Simulation summary

Calculations on SrMoO3 [Imma] with r2SCAN meta-GGA yield a conventional cell volume of 251.6 Å³, a number of formula units Z of 4 and a volume per atom of 12.58 Å³.